Calculated properties

NaLa(SeO4)2 [P-1] by r2SCAN -> cell volume (Z = 2) 349.7 Å³
Mg2Hg4SeS5 [P1] by r2SCAN -> cell volume 304.9 Å³, number of formula units Z 1
MnNiAl2 [I4/mmm] by r2SCAN -> unit cell volume (8 atoms) 101.8 Å³, volume per atom 12.72 Å³
cubic perovskite CaSnO3 by r2SCAN -> unit-cell volume 65.13 Å³, number of atoms in the cell 5
cubic K2SnBr6 [Fm-3m] by RPBE -> cell volume V 1322 Å³, number of formula units Z 4
MgHfNiZn [F-43m] by r2SCAN -> unit cell volume (16 atoms) 251.3 Å³, volume per atom 15.71 Å³
NaTlP2O7 [P-1] by r2SCAN -> cell volume (Z = 2) 276.5 Å³
CrCdAlF6 [P312] by SevenNet-l3i5 (machine-learned potential) (remark: doubtful: it relaxed to a cell whose proportions differ from the given one's by over 8%) -> cell volume V (Z = 1) 115.5 Å³, volume per atom 12.84 Å³
Zn2SeTe [P3m1] by LDA -> volume of the conventional unit cell (12 atoms) 294.7 Å³
Ca2ScNbO6 [Fm-3m] by PBEsol -> unit cell volume (Z = 4) 507.9 Å³, volume per atom 12.70 Å³
ScAlPAs [P-4m2] by PET-OMAD-S (machine-learned potential) -> unit cell volume 192.1 Å³, number of atoms in the cell 8
InScO3 [R32] by MACE-MPA-0 (machine-learned potential) -> cell volume (hexagonal axes) 379.4 Å³, number of atoms in the cell 30, volume per atom 12.65 Å³
ordered Cd0.5Zn0.5O [P3m1] by PBEsol -> unit-cell volume (4 atoms) 55.21 Å³
Rh2Co3 [I4/mmm] by PBEsol -> unit-cell volume (10 atoms) 117.7 Å³, volume per atom 11.77 Å³
V2IrCo2 [P4/mbm] by PBEsol -> conventional cell volume 118.5 Å³, number of atoms in the cell 10
BaMnSb2 [I4/mmm] by r2SCAN+rVV10 -> unit-cell volume (16 atoms) 485.6 Å³